| Compound | Symmetry | Functional | n_HSE06 | HSE06-calculated refractive-index anisotropy Δn |
|---|---|---|---|---|
| PtVO4 | I41md | HSE06, on the structure from r2SCAN+U, of the electrons alone, at long wavelengths | 2.848 | 0.214 |